1. BaZn(CO3)F2 [P63/m], interstitial H: r²SCAN with HSE06 band edges (+1/−1) transition level above the valence band 4.71 eV, (+1/−1) transition level below the conduction band 2.43 eV